TaTiSi(130) slab in Fddd, no. 70 by r2SCAN -> work function 4.4 eV
Zr2Sc3 in R-3m, no. 166 by r2SCAN -> computed band gap 0.0 eV
BaAg2AuZn in Imm2 by r2SCAN -> interband ε2 (3 eV) 4.7, interband ε2 (5 eV) 4.3
scandium niobate in C2/m, no. 12, at 600 K by r2SCAN -> cubic forces at classical thermal displacements percent of harmonic 20, four phonon percent of heat carrying phonons scattering 13, tunnelling percent of conductivity 16
Sc4Sb2AsTe in P2/m, no. 10 by r2SCAN -> interband ε2 (3 eV) 13, interband ε2 (5 eV) 7.5
Mg4Pd5Ag in P4/mmm by r2SCAN -> permittivity at 633 nm (ε1) -8.9, permittivity at 633 nm (ε2) 12
ordered Ba0.5Sr0.5Zn in P4/mmm, no. 123 by PET-MAD-S 1.6 (machine-learned potential) -> volume 31 Å³ per atom
GaCuSiSe4 in I-4, no. 82 by r2SCAN (remark: signs depend on the cell's orientation) -> Pockels coefficient (r41) -3.28 pm/V, Pockels coefficient (r63) -2.99 pm/V, Pockels coefficient (r51) -2.08 pm/V, Pockels coefficient (r13) -2.04 pm/V
GaSr2Ge in P21/m, no. 11 by r2SCAN -> mean Bader basin volume (Sr) 22.3 Å³, mean Bader basin volume (Ga) 35.8 Å³, mean Bader basin volume (Ge) 38.9 Å³
CaCu8Zn3 in P3m1 by r2SCAN -> interband ε2 (0.5 eV) 152, interband ε2 (0.75 eV) 101, interband ε2 (1 eV) 56, interband ε2 (1.25 eV) 27, interband ε2 (1.5 eV) 16, interband ε2 (2 eV) 11
Ag2MgSb in I4/mmm, no. 139 by r2SCAN -> computed band gap 0.0 eV
Zn2CdTeSe2 in Cc, no. 9 by r2SCAN+rVV10 -> volume 26 Å³ per atom
wurtz-kesterite SnZnLi2Se4, Sb substitutional on Sn by r2SCAN with HSE06 band edges -> zero phonon line (hole capture at charge 0) 1.32 eV, relaxation energy (hole capture at charge 0) 0.41 eV, mean phonon energy (hole capture at charge 0) 25 meV, lower bound on the Huang Rhys factor (hole capture at charge 0) 16.9, classical barrier to nonradiative capture (hole capture at charge 0) 0.49 eV, emission peak if radiative (hole capture at charge 0) 0.90 eV
CoKCs2F6 in Immm, no. 71 by r2SCAN+U -> electron density of states mass 20 m_e, effective density of conduction states at 300 K 2.3e+21 per cm³, distance to the next conduction band of its spin 0.18 eV, hole density of states mass 20 m_e, effective density of valence states at 300 K 2.3e+21 per cm³, distance to the next valence band of its spin 0.08 eV
YGeBi in Cmcm, no. 63 by r2SCAN -> lowest optical phonon at the zone centre (negative if imaginary) 56.72 cm⁻¹
YCe3Rb4S8 in R-3m, no. 166 by r2SCAN+rVV10 -> energy above hull 5 meV/atom, cohesive energy 4.97 eV/atom, density 3.97 g/cm³
MoScBa2O6 in P42/mnm, no. 136 by r2SCAN+U -> mean Bader charge (Ba) 1.58 e, mean Bader charge (Sc) 2.09 e, mean Bader charge (Mo) 2.64 e, mean Bader charge (O) -1.31 e
Pt4Co5 in I4/mmm, no. 139 by r2SCAN -> electrons per atom (filled shells, Co 3d) 7.6, band centre from the Fermi level (filled shells, Co 3d) -2.89 eV, electrons per atom (filled shells, Pt 5d) 9.0, band centre from the Fermi level (filled shells, Pt 5d) -3.69 eV
palladium/cadmium sulfide (0001) metal-semiconductor junction by r2SCAN with HSE06 band edges (remark: this method failed a lab check: a barrier's change between two contacts on one III–V crystal; this method failed a lab check: a barrier's change between two nitrides or other such compounds on Si or Ge) -> electron barrier 0.30 eV, hole barrier 1.86 eV [measured: Pd on CdS: Schottky barrier for electrons = 0.62 eV (300 K, n-type, chemically prepared surface, photoelectric)]
ZnPt2Cr in I4/mmm, no. 139 by r2SCAN (remark: metallic, and in good metals electrons carry most of the heat) -> bulk over shear modulus 2.17, longitudinal sound speed 4.64 km/s, transverse sound speed 2.48 km/s, mean sound speed 2.77 km/s, Debye temperature 339 K, minimum lattice thermal conductivity 0.91 W/(m K)
potassium red bronze (Mo3KO9) by r2SCAN+D3 -> formation energy -2.2 eV per atom
ZnCd2S3(010) slab in Imm2, no. 44, top layer CdS, then ZnS by r2SCAN -> tensile surface stress averaged over directions 0.2 N/m
Bi3SiO7 in P63, no. 173 by r2SCAN -> computed band gap with spin-orbit coupling 0.00 eV
GaZn6Rh5 in Immm, no. 71 by r2SCAN -> width of hyperbolic range 0.00 eV, mean interband ε2 from 800 to 2500 nm 34